Simulation summary

At the r²SCAN+rVV10 level, SnSr3BaS5 in P1 shows a B_0 of 47 GPa.
According to r²SCAN with HSE06 band edges, the crystalline HfVN2/a-ZrO2 interface (remark: a learned potential made the glass; doubtful) has a p-type Schottky barrier of 4.353 eV.
According to vdW-DF-cx, wakefieldite (VYO4) (+4.5% [001]/[100] shear strain) has an E_strain of 4.060 meV/atom and a shear stress component of 2.016 GPa.
According to DFT-r2SCAN, Ac2SrH4S2 in I4/mmm (at T = 600 K) has a phonon frequency at 50% of cumulative κ_lat (grain size 100 nm) of 66 cm^-1 and a phonon frequency at 90% of cumulative κ_lat (grain size 100 nm) of 125 cm^-1.
According to r²SCAN+rVV10 with HSE06 band edges, a S-on-N substitution in hexagonal antiperovskite Ba3SbN (remark: further charges may be stable) has a charge-state transition level (+/0) under the CBM of 0.01 eV.
According to HSEsol, ZnCd3Mg2S6 in P2/m has a calculated smallest direct gap of 1.858 eV.
At the DFT-r2SCAN level, PdErAs in P63/mmc shows a cell volume per atom of 19.5 Å³ per atom.
At the optPBE-vdW level, a Zr-on-Ta substitution (next to 12 Cr, 3 Hf and 1 Ta) in AlCr8Ta2Hf in P3m1 (substituted fraction x = 1/6) (remark: doubtful: it includes the strain energy of another functional's geometry) shows a ΔE_sub of 0.37 eV.
At the DFT-r2SCAN level, Tm on β-Ga2O3(100) shows an interfacial energy of -7.24 J/m2.
At the r²SCAN+rVV10 level, amorphous In79Ga21 oxide (remark: a learned potential made the glass; this method failed its lab check; its conductivities tend to be low) shows an AF thermal conductivity at 100 K of 0.456 W/(m K), an AF thermal conductivity at 150 K of 0.598 W/(m K), an AF thermal conductivity at 200 K of 0.696 W/(m K), an AF thermal conductivity at 250 K of 0.763 W/(m K), an AF thermal conductivity at 400 K of 0.863 W/(m K) and an AF thermal conductivity at 500 K of 0.892 W/(m K).
According to r²SCAN+rVV10, Nb3Br8 in R-3m has a total magnetic moment per atom of 0.00 Bohr magnetons per atom.
At the PBE0 level, the complex formed by a Sr-on-La substitution and an Al-on-La substitution in hexagonal La2O3 in P-3m1 shows a charge-state transition level (0/−) referenced to the VBM of 1.22 eV.
At the DFT-HSE06 level, the (100) surface of Ca2ZrSi4O12 in P21/m (ending in Ca over 4 O, 4 Si, 2 O, O, O, 4 O and Ca2Zr2, from the bulk band edges) shows a surface IP of 9.33 eV.
According to DFT-HSE06, SrCl2F2 in C2/m has a calculated band gap of 4.50 eV.
According to DFT-r2SCAN, NbInBa4O8 in Cmmm has an effective electron mass in the b direction of 0.84 m_e, a m_e*[100] of 1.5 m_e and a m_e* along c of 2.5 m_e.
According to DFT-r2SCAN, Tc2CaBaO8 in P-3m1 has a m_h* (ab plane) of 5.9 m_e.